First-principles data

GGA-PBE gives rhombohedral ordered Hg0.5Mg0.5Se0.5Te0.5 (R3m, #160) a unit-cell volume (hexagonal axes, 12 atoms) of 382.5 Å³ and a volume per atom of 31.87 Å³.